First-principles data

We ran DFT (r2SCAN) on SmCuSb2 (P4/nmm) and found that its electric field gradient Vzz at Cu is 0.01 ×10²¹ V/m².
We ran r²SCAN, against HSE06's band edges on a vacant O site in Ca3(PO4)2 (P-1) and found that its depth of the donor charge transition level from the CBM is 3.87 eV and its depth ΔE of the deepest defect level from the closer of Ec and Ev is 3.16 eV.
We ran DFT (r2SCAN) on Ag3O (P21/m) and found that its average Bader charge of Ag is 0.34 e and its average Bader charge of O is -1.02 e.
We ran r²SCAN+U on Ga2Ti3O7 (P2_1/m) and found that its ΔEf is -2.60 eV/atom.
When Al3In2N2Sb3 (Cm) is calculated with r²SCAN+D3(BJ) (remark: doubtful: it includes the strain energy of another functional's geometry), the ΔEf is -0.26 eV/atom.
When Au(111) on a MgO(001) (rock salt type) substrate is calculated with r²SCAN+rVV10 with HSE06 band edges, the barrier height ΦBn is 4.31 eV.
When In4SnBi (Pmma) is calculated with DFT (r2SCAN), the total DOS at the Fermi energy calculated with SOC is 0.43 per eV per atom.
When MgCd2Se3 (Cmc2_1) (temperature: 600, bands: hse06, carriers: electrons, doping: 19) is calculated with AMSET without the carriers' screening of phonons (r²SCAN's bands fitted to HSE06's, with spin-orbit coupling), the Seebeck coefficient calculated with AMSET at 600 K and an electron concentration of 10¹⁹ cm⁻³ is -171 uV/K, the maximum n-type power factor at 600 K (AMSET) is 3.4 μW/(cm K²), the peak n-type thermoelectric power factor S²σ at 600 K along the most favorable axis, from AMSET is 3.6 μW/(cm K²), the AMSET peak σS² along the most favourable axis divided by σS² along the least favourable axis at equal n-type doping and 600 K is 1.1 and the peak n-type ZT at 600 K with an assumed lattice thermal conductivity is 0.18.
When YbBi2O4Br (P4/mmm) is calculated with DFT (r2SCAN), the distance to the convex hull is 0.0 meV per atom, the cohesive energy is 4.45 eV/atom, the mass density is 8.89 g/cc and the heat of formation with spin-orbit effects included is -1.942 eV/atom.
We ran DFT (r2SCAN) on Sr2RhPdZn (Imm2) and found that its ΔEf is -0.51 eV/atom.
When NiP3O9 (P-1) is calculated with r²SCAN+U shifted to the HSE06 gap, the calculated absorption onset relative to the band gap is 0.01 eV, the direct optical absorption onset E_onset at 10 μm⁻¹ is 1.51 eV, the direct absorption coefficient at 589 nm is 12 per μm and the theoretical maximum power conversion efficiency of a 0.5 μm thick solar cell from direct absorption is 32.4 %.
We ran DFT (r2SCAN) on MgSeO3·2H2O (P2_1/c) and found that its nearest-neighbour H–O distance is 0.97 angstrom, its nearest-neighbour Se–O distance is 1.69 angstrom and its nearest-neighbour Mg–O distance is 2.02 angstrom.